Computed values

- IrSF (space group P3m1): SCAN direction-averaged hole mass mh (harmonic mean) 1.396 m₀
- CoP₃ (space group Im-3): r2SCAN absorption cross section per particle volume (C_abs/V) for a small sphere immersed in water, 400 to 700 nm 3.1 μm²/μm³, absorption cross section per particle volume (C_abs/V) for a small sphere immersed in water, 700 to 1350 nm 0.22 μm²/μm³
- Co₂AlSi₂(11-20)/Pt₆Si₅(001): r²SCAN+rVV10 work of separation 3.25 J/m2, shortest interatomic distance across the interface 2.32 Å, Φ(Co₂AlSi₂) − Φ(Pt₆Si₅) -0.22 eV
- ZnMnO3 (space group Pnma): HSE06 largest magnitude of the magnetisation integrated over one Mn-centred atomic sphere 2.60 μB
- GeOSe (space group I212121): r²SCAN shifted to the HSE06 gap refractive index for 589 nm light polarised parallel to the a-axis 2.24, nb(589 nm) 2.38, refractive index nc at 589 nm 2.10
- CaGeS₂O₈ (space group R-3m): LDA (remark: doubtful) CBM effective mass 1.36 m₀
- Ni₆ZnAl (space group P4/mmm): r2SCAN width of the hyperbolic frequency range 0.00 eV, avg. Im ε_inter for λ from 800 to 2500 nm 49
- R3m NiS(10-11) on Pbcn AlTaO4(010): r²SCAN+rVV10 (remark: this method failed a lab check: work of separation) work of separation 0.368 J/m2
- Y₃CoAg₂ (space group Cmmm): r2SCAN principal component of the electric field gradient at the cobalt site -0.48 ×10²¹ V/m², asymmetry parameter η of the Co EFG tensor 0.16, magnitude of the Co quadrupole coupling constant 4.89 MHz, maximum cobalt nuclear quadrupole resonance (NQR) frequency 1.04 MHz
- Fd-3m C(110) on Pna21 MgSiN2(010): r²SCAN+rVV10 shortest interatomic distance across the interface 1.42 Å
- ScTiRh (space group P4/nmm): r2SCAN scandium 3d density of states at the Fermi energy per eV per scandium atom 0.40, titanium 3d density of states at the Fermi energy per eV per titanium atom 0.69, rhodium 4d density of states at the Fermi energy per eV per rhodium atom 0.23
- CuZn₂GaTe₄ (space group I-42m): r²SCAN + SOC VB split-off energy 0.62 eV, hole-band spin splitting 1 meV, linear-in-k valence-band spin-splitting parameter 0.07 eV Å, conduction-band spin splitting 0.00 meV